* SrCu2O2 (I41/amd), +1% biaxial strain in the (100) plane: r²SCAN hole effective mass (harmonic mean over directions) 0.822 m₀, strain energy per atom 1.428 meV atom⁻¹, avg. in-plane stress (+ = tension) 1.699 GPa
* In4SnS8 (R3m, No. 160): r2SCAN + SOC (remark: The undoped crystal's own electrons and holes change the coefficient by 10 μV/K or more up to 10¹⁸ per cm³ at 600 K and up to 10¹⁹ at 900 K, and the second set's often at heavier doping and lower temperature too. Those values, of which some even have their sign reversed, hang on the gap, and on giving electrons and holes the same relaxation time. r2SCAN usually makes a gap too narrow. HSE06 gives these bands a gap of 1.26 eV) intrinsic S at 600 K -515 μV K⁻¹, intrinsic S at 900 K -338 μV K⁻¹
* YTa6Sn6 (P6/mmm): r²SCAN total DOS at the Fermi energy calculated with SOC 0.16 per eV per atom
* K3BAs2 (C2/c, No. 15), Si on the B site (SiB): HSE (+/0) thermodynamic transition level above the valence band edge 0.51 eV, donor ionization energy (+/0) 1.59 eV, acceptor ionization energy (0/−) 1.27 eV, (0/−) thermodynamic transition level below the conduction band edge 0.84 eV
* WMoIr2Ru4 (Amm2): HSEsol electronic density of states near the Fermi level (within about 0.2 eV) 0.353 states/eV per atom
* Zr2Pd9Ge (P4/mmm, No. 123), Ti on the Zr site (TiZr), 1 out of 4: AM05 (remark: doubtful: it includes the strain energy of another functional's geometry) energy of substitution 0.75 eV
* AgAlSiSe4 (I-4), -1% uniaxial strain along [001]: MS-B86bl mean atomic volume 25.4 A^3/atom
* Cu4FeSe4 (I-42m, No. 121): r²SCAN C11 93.5 GPa, C12 54.8 GPa, C13 59.8 GPa, C33 99.8 GPa, C44 31.7 GPa, C66 36.5 GPa
* Mg2BN2Cl (C2/c), on the lattice of Mg2BN2Br: r²SCAN softest optical mode frequency at q = 0 (negative if unstable) 69.36 cm-1
* BaUTeO6 (P-31c, No. 163): r²SCAN Ba-site Vzz -3.10 ×10²¹ V/m², Ba-site field-gradient asymmetry parameter 0.00, unsigned quadrupole coupling constant (QCC) of Ba 17.7 MHz, highest nuclear quadrupole resonance frequency of barium 8.83 MHz, U-site Vzz 38.9 ×10²¹ V/m², U-site field-gradient asymmetry parameter 0.00
* Ba2CaIn2P4 (C2/m): r2SCAN+rVV10 electron DOS effective mass 0.51 m₀, effective density of states for electrons at T = 300 K 9.2e+18 cm^-3, energy separation to the next conduction band 0.49 eV, hole effective mass 0.85 m₀, density of states effective mass of holes 2.6 m₀, effective density of states in the valence band at 300 K 1e+20 cm^-3
* KRuO4 (I4_1/a, No. 88): HSE high-frequency relative permittivity 2.83, n 1.68, Δn 0.029, sub-bandgap reflectance 0.065, electronic polarizability 9.12 Å³ per formula unit
* FeCo4Ni8 (C2/m, No. 12): SevenNet-l3i5 (machine-learned potential) incompressibility 219 GPa
* I4_1/amd Mo2N(001)/I-4 ZnIn2Te4(100) stack: r2SCAN+rVV10 shortest distance across the interface 2.79 angstrom, interfacial dipole -1.50 eV
* double perovskite BaNdMn2O6: r2SCAN+U reflectance trough wavelength 500 nm, dip reflectance 6 %
* KGaSe2 (I4/mcm, No. 140): HSE density ρ 4.126 g cm⁻³, mean NN distance 2.647 angstrom, lattice parameter a 8.108 angstrom, lattice parameter c 6.534 angstrom, mean Se-site bond distance (CN = 2) 2.441 angstrom